Simulation summary

- CdZnTeS (R3m): HSE06 unit cell volume (hexagonal axes) 325.9 Å³, number of atoms in the cell 12
- WAlS4 (Cmmm): HISS unit cell volume (12 atoms) 225.2 Å³
- CuGe2P3 (Cm, #8): HSE06 unit cell volume 230.9 Å³, number of formula units Z 2
- SrNi3Ga2 (P6/mmm, #191): r2SCAN unit cell volume 93.72 Å³, number of atoms in the cell 6
- MnZnSe2 (P-3m1, #164): MACE-MPA-0 (machine-learned potential) unit cell volume (Z = 1) 79.45 Å³
- CuAu-I ordered InGaAs2 (P-4m2): BLYP unit cell volume (4 atoms) 113.4 Å³
- RbNaCdF6 (P312, #149): SCAN+rVV10 unit cell volume (Z = 1) 165.0 Å³, volume per atom 18.34 Å³
- LaCuAl2 (Cmcm, #63): r2SCAN unit cell volume (Z = 4) 336.3 Å³, volume per atom 21.02 Å³
- Cd2Hg2SSeTe2 (Pmm2): r2SCAN unit cell volume 250.7 Å³, number of atoms in the cell 8
- La11Ni4Si6 (C2/m, #12): r2SCAN unit cell volume 1092 Å³, number of formula units Z 2
- RaSc2Os (P4/nmm, #129): r2SCAN unit cell volume 1350 Å³, number of atoms in the cell 40, volume per atom 33.75 Å³
- Sr2GeF8 (C2/m, #12): PBEsol unit cell volume (Z = 2) 323.3 Å³, volume per atom 14.69 Å³